DFT results

Crystal; Symmetry; Functional; Remark; Result
Ti4P3; I-43d; r²SCAN; -; "elastic stiffness constant C11 322 GPa; elastic stiffness constant C12 76.3 GPa; elastic stiffness constant C44 62.8 GPa"
La2Rh3PtSn4; P-4m2; r²SCAN; elastically unstable; "elastic stiffness constant C11 148 GPa; elastic stiffness constant C12 73.3 GPa; elastic stiffness constant C13 116 GPa; elastic stiffness constant C33 151 GPa; elastic stiffness constant C44 4.7 GPa; elastic stiffness constant C66 -5.9 GPa"
bismuth tribromide; C2/m; r2SCAN+rVV10; -; "elastic stiffness constant C11 22.5 GPa; elastic stiffness constant C12 10.1 GPa; elastic stiffness constant C13 5.6 GPa; elastic stiffness constant C22 23.3 GPa; elastic stiffness constant C23 5.7 GPa; elastic stiffness constant C33 19.1 GPa"
LaScS3; Pnma; r²SCAN; -; "elastic stiffness constant C11 88.2 GPa; elastic stiffness constant C12 60.0 GPa; elastic stiffness constant C13 56.8 GPa; elastic stiffness constant C22 148 GPa; elastic stiffness constant C23 55.6 GPa; elastic stiffness constant C33 141 GPa"
La3Pt4Si2; C2/m; r²SCAN; -; "elastic stiffness constant C11 143 GPa; elastic stiffness constant C12 95.1 GPa; elastic stiffness constant C13 85.3 GPa; elastic stiffness constant C22 178 GPa; elastic stiffness constant C23 107 GPa; elastic stiffness constant C33 145 GPa"
Zr3N4; R-3m; r²SCAN; -; "elastic stiffness constant C11 393 GPa; elastic stiffness constant C12 198 GPa; elastic stiffness constant C13 129 GPa; elastic stiffness constant C33 280 GPa; elastic stiffness constant C44 107 GPa; elastic stiffness constant C14 75.5 GPa"
KPrSiSe4; P21; r2SCAN+rVV10; -; elastic stiffness constant C46 -0.4 GPa
Fe5Ni7; C2/m; r²SCAN; -; "elastic stiffness constant C11 248 GPa; elastic stiffness constant C12 191 GPa; elastic stiffness constant C13 146 GPa; elastic stiffness constant C22 239 GPa; elastic stiffness constant C23 184 GPa; elastic stiffness constant C33 243 GPa"